DFT results

Al2Mg2S5 (#164)
functional: hybrid DFT (HSE06)
total magnetic moment per formula unit: 0.00 μB

Hf2CaN3 (#164)
functional: r²SCAN+rVV10
total magnetic moment per formula unit: 0.00 μ_B

SnGe3As4 (#187)
functional: r²SCAN+rVV10
magnetic moment per formula unit: 0.00 μB

InCuSi2As4 (#82)
functional: DFT (r2SCAN)
total spin moment per formula unit: 0.00 μB

Ti2Cu2Nd2Ba2O11 (#123)
functional: DFT (r2SCAN)
remark: 4f moments left out
net magnetic moment: 0.00 μB per formula unit

ZnIO4H (#9)
functional: r²SCAN+D4
magnetic moment per formula unit: 0.00 μB

CuAgCo2 (#166)
functional: DFT (r2SCAN)
remark: another spin order may be lower
M_tot: 3.66 μB per formula unit

MnMo2Hf (#8)
functional: DFT (r2SCAN)
M_tot: 0.00 μB per formula unit

WMn6Ca4O16 (#42)
functional: PBE+U
magnetic moment: 0.00 μB per formula unit

PdCoFeMn (#119)
functional: DFT (LDA)
remark: not the ground state
net magnetic moment: 4.44 μB per formula unit

D019 InNi3
functional: HSEsol
remark: other calculations of this phase find no net moment
net moment per formula unit: 1.62 μB

WTe2O7 (#31)
functional: r²SCAN+D4
magnetic moment: 0.00 μB per formula unit

NbFeO2Se2 (#65)
functional: revPBE
remark: not the ground state
magnetic moment per formula unit: 3.77 μB

NbRhBa2O6 (#225)
functional: hybrid DFT (HSE06)
magnetic moment per formula unit: 0.00 μB

CuPS3 (P42/mnm)
functional: r²SCAN+rVV10
total spin moment: 0.00 μB per formula unit

L12 Pd3Fe
functional: DFT (r2SCAN)
total spin moment per formula unit: 4.45 μB

Au3Mn (#221)
functional: WC
remark: not the ground state
total spin moment: 4.37 μB per formula unit

TlY2LiO (#123)
functional: DFT (r2SCAN)
net moment: 0.00 μB/formula unit

Zn3Ti4Zr2N3 (#15)
functional: DFT (r2SCAN)
total magnetic moment per formula unit: 0.81 μ_B

CrZr2N (#194)
functional: DFT (PBE)
remark: another spin order may be lower
total spin moment: 1.99 μB/formula unit

Ti3VS4Te4 (#156)
functional: hybrid DFT (HSE06)
remark: another spin order may be lower
net magnetic moment: 1.62 μB per formula unit

GaZnSm2 (#123)
functional: PBEsol+SOC
remark: another spin order may be lower
net magnetic moment: 11.81 μB/formula unit

ZnSc3GaAl2O10 (C2/c)
functional: DFT (r2SCAN)
magnetic moment per formula unit: 0.00 μB

GaCo2GeSb (#156)
functional: DFT (r2SCAN)
total magnetic moment: 0.00 μB/formula unit